When phosphorene/GaSe bilayer is calculated with HSE06 with r2SCAN's spin-orbit shift, the calculated lower sheet's gap is 2.98 eV and the calculated upper sheet's gap is 1.55 eV.
When hexagonal Ba₃(BO₃)P in P6₃/mmc (T = 300 K) is calculated with DFT (r2SCAN), the median free path (heat carriers) is 32 nm, the median speed (heat carriers) is 2.1 km/s and the median lifetime (heat carriers) is 10 ps.